Computed values

| formula | space group | theory | remark | formation energy from the elements [eV/atom] |
|---|---|---|---|---|
| Ti6In2ON | Fm-3m | r2SCAN meta-GGA | doubtful: it includes the strain energy of another functional's geometry | -1.10 |
| Ga4BiSb3 (gallium bismuth antimonide) | I-42m | r2SCAN meta-GGA | - | -0.18 |